Computed values

Task: estimate the optB88-vdW result for a neutral vacant Pd site in YPtPdIn (P63mc) (32-atom cell, from the pure elements) (remark: doubtful: it includes the strain energy of another functional's geometry).
Answer: formation energy 1.42 eV

Task: estimate the r2SCAN meta-GGA result for TiMn2As4 (C2/m).
Answer: electrons per atom (filled shells, As 4p) 3.7 and band centre from the Fermi level (filled shells, As 4p) -3.16 eV

Task: estimate the r2SCAN+U result for orthorhombic lanthanum chromium oxide (at 300 K).
Answer: frequency below which heat is carried (50%) 60 cm-1 and frequency below which heat is carried (90%) 272 cm-1

Task: estimate the HSE06 hybrid DFT result for Mg2Zn3S5 (R3m) (+3.38% shear strain between [1-100] and [11-20]).
Answer: mean distance to the nearest neighbour 2.371 Å, shortest distance from Mg to its first shell of neighbours 2.409 Å and longest distance from Mg to its first shell of neighbours 2.455 Å

Task: estimate the r2SCAN meta-GGA result for Ce2CrIrP2O2 (P-4m2).
Answer: unscreened plasma energy of free electrons 1.87 eV, least unscreened plasma energy over polarisations 1.02 eV, lowest plasmon 16.18 eV, sunlight absorbed by an opaque piece 61 %, daylight through a 10 nm film 44 % and width of hyperbolic range 0.00 eV

Q: What does r2SCAN meta-GGA give for CsSbH (C2/m)?
A: The transverse speed of sound in a polycrystal is 1.146 km/s and the elastic Debye temperature is 115.5 K.

Q: What does evGW0@PBEsol give for Na2BaNb2O7 (I4/mmm)?
A: The calculated band gap is 3.40 eV.

Task: estimate the r2SCAN meta-GGA result for Ag4Sb (I4/m).
Answer: reflectance (450 nm) 62 %, reflectance (550 nm) 66 %, reflectance (633 nm) 65 % and reflectance (650 nm) 64 %

Task: estimate the r2SCAN meta-GGA result for BaFeN2 (C2/c).
Answer: volume 16.3 Å³/atom

Q: What does r2SCAN+U give for Ba2Tb2Mn4O11 (Ibam)?
A: The field gradient Vzz (Ba) is -6.36 ×10²¹ V/m², the field gradient's asymmetry (Ba) is 0.07, the quadrupole coupling size (Ba) is 36.3 MHz and the highest NQR line (Ba) is 18.2 MHz.

Q: What does r2SCAN+rVV10 give for perovskite NdScO3 (001) covered by fcc Ag (110)?
A: The shortest distance across is 2.20 Å and the interface dipole is 0.440 eV.

Q: What does r2SCAN+rVV10 give for MnSnSe4 (P2/m)?
A: The mean phonon frequency (Mn) is 207 cm-1, the mean phonon frequency (Sn) is 130 cm-1 and the mean phonon frequency (Se) is 140 cm-1.

Q: What does r2SCAN+rVV10 with HSE06 band edges give for a cubic ZrRh3 (111)/rhombohedral IrF3 (01-12) Schottky contact (remark: this method failed a lab check: a barrier's change between two metals on one substrate)?
A: The electron barrier is 2.38 eV and the hole barrier is 0.85 eV.

Task: estimate the r2SCAN meta-GGA result for ZnAu2GeS4 (I-4).
Answer: volume 23.5 Å³/atom

Task: estimate the r2SCAN+rVV10 result for C14H17N3O4S (P-1).
Answer: electron density of states mass 12 m_e, effective density of conduction states at 300 K 1.1e+21 per cm³, distance to the next conduction band 0.03 eV, hole mass 7.2 m_e, hole density of states mass 7.4 m_e and effective density of valence states at 300 K 5e+20 per cm³

Task: estimate the r2SCAN+rVV10 shifted to the HSE06 gap result for Tb7CoI12 (R-3).
Answer: refractive index at long wavelengths 2.72, electronic permittivity 7.41, refractive index at 589 nm 2.15, birefringence at long wavelengths 0.216, birefringence at 589 nm 0.451 and onset of direct absorption at 1 per μm 0.70 eV

Task: estimate the r2SCAN meta-GGA result for strontium zinc niobate (P-3m1).
Answer: bulk over shear modulus 2.37, longitudinal sound speed 6.61 km/s, transverse sound speed 3.44 km/s, mean sound speed 3.85 km/s, Debye temperature 488 K and minimum lattice thermal conductivity 1.4 W/(m K)

Q: What does r2SCAN+rVV10 give for P-3m1 Ta2C(10-10) on I-4 Ni3P(101)?
A: The work of separation is 4.79 J/m², the shortest distance across is 1.97 Å and the contact potential is -0.87 eV.

Task: estimate the r2SCAN with spin–orbit coupling result for holes in osmium ditelluride (Pnnm) (remark: The undoped crystal's own electrons and holes change the coefficient by 10 μV/K or more up to 10¹⁹ per cm³ at 900 K, and the second set's often at heavier doping and lower temperature too. Those values hang on the gap, and on giving electrons and holes the same relaxation time. r2SCAN usually makes a gap too narrow. HSE06 gives these bands a gap of 1.07 eV).
Answer: Seebeck coefficient at 300 K (doping 1e+18 per cm³) 463 μV/K, Seebeck coefficient at 300 K (doping 1e+19 per cm³) 270 μV/K, Seebeck coefficient at 300 K (doping 1e+20 per cm³) 113 μV/K and Seebeck coefficient at 300 K (doping 1e+21 per cm³) 73 μV/K

Task: estimate the r2SCAN meta-GGA result for Ca8In2Ga (C2/m).
Answer: log moment slope with log volume 1.09 and hydrostatic bulk modulus 27.2 GPa

Q: What does r2SCAN meta-GGA give for strontium copper tetrasilicate (P4/ncc) (at 300 K)?
A: The cubic forces at classical thermal displacements percent of harmonic is 13.

Task: estimate the r2SCAN+U result for Zn2Mn(PO4)2 (P21/c).
Answer: isochoric specific heat at 298 K 0.589 J/(g K)

Task: estimate the r2SCAN meta-GGA result for Ti5V5Si6 (Amm2).
Answer: states at the Fermi level 0.59 per eV per atom

Q: What does r2SCANh give for marcasite-type iron diselenide?
A: The calculated smallest direct gap is 2.058 eV.

Q: What does r2SCAN meta-GGA give for VFe6Co (P4/mmm)?
A: The resistivity times mean free path along worst axis is 13.9 ×10⁻¹⁶ Ω m² and the spin polarisation of current is 18 %.

Q: What does r2SCAN meta-GGA give for MgMo6S8 (P1)?
A: The density is 5.11 g/cm³, the energy above competing phases is 10 meV/atom, the cohesive energy is 4.85 eV/atom and the states at Fermi level is 0.54 per eV per atom.

Task: estimate the PBEsol, at 300 K with vibrations, on the crystal relaxed again in that result for Ti2AlN MAX phase.
Answer: volume 13.0 Å³/atom

Task: estimate the r2SCAN meta-GGA result for GeSi5C2 (Pmm2) (+3.6% uniaxial strain along [100]).
Answer: lowest optical phonon at the zone centre (negative if imaginary) 113.3 cm⁻¹

Task: estimate the r2SCAN+rVV10 result for tantalum oxide dichloride (C2/m).
Answer: mean electron effective mass 0.92 m_e

Task: estimate the r2SCAN meta-GGA result for LuCu2GaS4 (I-4) (remark: without LO-TO splitting).
Answer: highest zone-center phonon frequency 341 cm-1

Task: estimate the N12 result for SrZrTeO6 (P312).
Answer: calculated band gap 2.90 eV

Task: estimate the r2SCAN+rVV10 result for C14H18CuN4O14 (P-1).
Answer: hole mass (at 4° from [1−10]) 25 m_e